Calculated properties

r2SCAN meta-GGA run on GeO₂ [P4₁2₁2] finished: conventional cell volume (Z = 4) = 176.7 Å³
PET-OMat-S (machine-learned potential) run on Sn₃Cd₅S₈ [Pmm2] finished: conventional cell volume (Z = 1) = 358.8 Å³
r2SCAN meta-GGA run on Ca2SnGeAs4 [I-4] finished: conventional cell volume = 442.4 Å³, number of formula units Z = 2
SevenNet-0 (machine-learned potential) run on Fe₂PdPt [C2/m] finished: conventional cell volume = 111.1 Å³, number of atoms in the cell = 8
SevenNet-l3i5 (machine-learned potential) run on Ba2SiSe2S2 [P21/m] finished: conventional cell volume = 415.1 Å³, number of formula units Z = 2
vdW-DF-cx run on Fe₂SrAs₂ [I4/mmm] finished: conventional cell volume (Z = 2) = 179.3 Å³
r2SCAN meta-GGA run on AlZnN [Pm] finished: conventional cell volume = 941.5 Å³, number of formula units Z = 26
PBE0 run on MoSi2-type Al₂Os finished: conventional cell volume (6 atoms) = 82.32 Å³
HSE06 hybrid DFT run on Re₇V [P4/mmm] finished: conventional cell volume (8 atoms) = 115.5 Å³, volume per atom = 14.43 Å³
r2SCAN+rVV10 run on CsNaCoI4 [P21] finished: conventional cell volume = 556.5 Å³, number of formula units Z = 2
HSE06+D3 run on C₁₈H₄Cl₄P₄S₄ [P-1] finished: conventional cell volume = 544.3 Å³, number of formula units Z = 1, volume per atom = 16.01 Å³
r2SCAN meta-GGA run on Al₂Ga₆As₇Sb [Cm] finished: conventional cell volume = 752.5 Å³, number of formula units Z = 2
r2SCAN+U run on Ni4TiGeO8 [R3m] finished: conventional cell volume (hexagonal axes) = 434.3 Å³, number of formula units Z = 3
optPBE-vdW run on Au5Zn3 [P4/mmm] finished: conventional cell volume = 135.7 Å³, number of formula units Z = 1
DFT (PBEsol) run on MnZnSSe [R3m] finished: conventional cell volume (hexagonal axes) = 206.8 Å³, number of formula units Z = 3
DFT (PBEsol) run on Sn₃Pd₂Mg₂Sr₂Ge [C2] finished: conventional cell volume = 468.7 Å³, number of formula units Z = 2